DFT results

Crystal, Space group, System, Theory, Remark, Result
Mo₃TiSi₂C₆, P3m1, -, r2SCAN, -, lowest zone-center optical phonon frequency (negative if imaginary) 50.29 1/cm
Ta3NbRh4In2, Amm2, "+1.6% biaxial strain in the (010) plane, other dimensions held", PET-OMAD-S (machine-learned potential), -, lowest zone-center optical phonon frequency (negative if imaginary) 77.87 1/cm
AlRh₂Nb, Fm3̄m, -, r2SCAN, doubtful, lowest zone-center optical phonon frequency (negative if imaginary) -43.56 1/cm
InNiPdZn, F4̄3m, -, PBEsol, -, lowest zone-center optical phonon frequency (negative if imaginary) 125.5 1/cm
In₈NiSc₂, P4/mmm, -, PBEsol, -, lowest zone-center optical phonon frequency (negative if imaginary) 51.51 1/cm
Nb₃Te₂, I4/mmm, -1% biaxial strain in the (001) plane, HSE06+D3(BJ), -, lowest zone-center optical phonon frequency (negative if imaginary) 63.21 1/cm
W₂NbCN₂, Amm2, -, PBEsol, -, lowest zone-center optical phonon frequency (negative if imaginary) 131.5 1/cm; total EPC strength λ 0.531; electronic MFP λ_e (T = 300 K) 5.932 nm
Co2STe, P-4m2, -, HSE06, -, lowest zone-center optical phonon frequency (negative if imaginary) 79.76 1/cm